DFT results

When P-4m2 CdZnTe2(100) [zincblende (110)]/F-43m GaP(110) is calculated with r2SCAN+rVV10, the work of separation per unit area is 0.526 J m-2, the minimum distance across the interface d_min is 2.49 angstrom and the interface dipole (ID) is -0.303 eV.

When CoAl(110) on Ni2Si(210) (Co2Si structure) is calculated with r2SCAN+rVV10, the interface separation energy is 3.93 J m-2, the work of adhesion (capped at twice the metal surface energy) is 3.93 J m-2, the equilibrium wetting angle θeq is 62 degrees and the interface spacing is 1.80 angstrom.

We ran r2SCAN+rVV10 on F-43m BeTe(110)/P-4m2 AlInAs2(100) [zincblende (110)], lattice match 3 and found that its work of separation per unit interface area is 0.58 J m-2, its closest atomic contact across the interface is 2.23 angstrom and its interfacial dipole step Δ_dip is -0.17 eV.

When Fm-3m Al(100)/P2_12_12_1 Ag2SiO3(001) is calculated with r2SCAN+rVV10 (remark: this method failed a lab check: work of separation), the work of separation per unit area is 2.44 J m-2.

When CuAu(101) on WSi2(101) (molybdenum disilicide structure) is calculated with r2SCAN+rVV10, the interface separation energy is 2.88 J m-2, the work of adhesion (capped at twice the metal surface energy) is 2.81 J m-2, the equilibrium wetting angle θeq is 0 degrees and the interface spacing is 1.81 angstrom.

We ran r2SCAN+rVV10 on Fm-3m Li2O(111) on P63/mmc AgCoO2(0001) and found that its work of separation per unit area is 1.03 J m-2, its minimum distance across the interface d_min is 2.16 angstrom and its interface dipole (ID) is -2.87 eV.

When Fm-3m K2PtCl6(100)/Pna2_1 BeSiN2(010) is calculated with r2SCAN+rVV10, the work of separation per unit area is 0.343 J m-2, the minimum distance across the interface d_min is 2.35 angstrom and the interface dipole (ID) is -1.80 eV.

We ran r2SCAN+rVV10 on F-43m InSb(110)/P-3m1 ZrSe2(0001) and found that its work of separation per unit area is 0.223 J m-2, its minimum distance across the interface d_min is 3.27 angstrom and its interface dipole (ID) is -0.512 eV.